Formula & Space group & Method & Remark & Result \\
\hline
Ba$_2$ZrHfO$_6$ & P4/mmm & PBEsol & - & unit-cell volume 144.4 Å³; number of atoms in the cell 10 \\
Rb$_2$KCu$_3$As$_2$ & R-3m & r2SCAN & - & cell volume V (hexagonal axes) 639.5 Å³; number of atoms in the cell 24; volume per atom 26.65 Å³ \\
K$_4$Li$_3$AgTi$_2$S$_8$ & P1 & PBEsol & - & volume of the unit cell (18 atoms) 425.5 Å³; volume per atom 23.64 Å³ \\
Y$_2$MgCdPb$_2$ & Immm & r2SCAN & - & unit cell volume (12 atoms) 316.6 Å³ \\
diamond-cubic Ge & Fd-3m & PBE & - & cell volume 191.8 Å³; number of atoms in the cell 8; volume per atom 23.97 Å³ \\
PtPdSe$_3$S & Cm & rev-vdW-DF2 & doubtful: it relaxed to a cell whose proportions differ from the given one's by over 8% & unit cell volume (12 atoms) 260.5 Å³; volume per atom 21.71 Å³ \\
RbCuPaTe$_4$ & P2$_1$/m & r²SCAN+rVV10 & - & unit cell volume (14 atoms) 441.6 Å³ \\
AgPO3 & C2/m & BEEF-vdW & - & unit cell volume 232.5 Å³; number of atoms in the cell 20 \\